Simulation summary

NaEuP<sub>3</sub>O<sub>9</sub> in #2, recoil-free γ-ray resonance absorption by europium-151
functional: r²SCAN
Eu isomer shift relative to EuF<sub>3</sub>: -14.9 mm/s
Eu quadrupole coupling constant: 15.81 mm/s
EFG tensor eigenvalue V<sub>zz</sub> for Eu: 12.6 ×10²¹ V/m²
Eu-site field-gradient asymmetry parameter: 0.30

EuMoF6 in R-3, 151Eu Mössbauer spectrum
functional: r²SCAN
Eu isomer shift relative to EuF<sub>3</sub>: -4.5 mm/s

Li<sub>2</sub>EuSiS<sub>4</sub> in #121, recoil-free γ-ray resonance absorption by europium-151
functional: r²SCAN
Eu isomer shift relative to EuF<sub>3</sub>: -13.6 mm/s
Eu quadrupole coupling constant: -3.49 mm/s
EFG tensor eigenvalue V<sub>zz</sub> for Eu: -2.78 ×10²¹ V/m²
Eu-site field-gradient asymmetry parameter: 0.00

EuGdAgTe<sub>3</sub> (europium gadolinium silver telluride) in #11, recoil-free γ-ray resonance absorption by europium-151
functional: r²SCAN+rVV10
Eu isomer shift relative to EuF<sub>3</sub>: -12.6 mm/s
Eu quadrupole coupling constant: -6.31 mm/s
EFG tensor eigenvalue V<sub>zz</sub> for Eu: -5.02 ×10²¹ V/m²
Eu-site field-gradient asymmetry parameter: 0.16

Eu<sub>3</sub>SbO<sub>6</sub> in #148, recoil-free γ-ray resonance absorption by europium-151
functional: r²SCAN
Eu isomer shift relative to EuF<sub>3</sub>: -7.5 mm/s

EuPdP in P63/mmc, 151Eu Mössbauer spectrum
functional: r²SCAN
Eu isomer shift relative to EuF<sub>3</sub>: -7.8 mm/s
Eu quadrupole coupling constant: -3.36 mm/s
EFG tensor eigenvalue V<sub>zz</sub> for Eu: -2.68 ×10²¹ V/m²
Eu-site field-gradient asymmetry parameter: 0.00

Rb<sub>5</sub>EuMo<sub>4</sub>O<sub>16</sub> (rubidium europium molybdenum oxide) in #10, recoil-free γ-ray resonance absorption by europium-151
functional: r²SCAN
Eu isomer shift relative to EuF<sub>3</sub>: 1.2 mm/s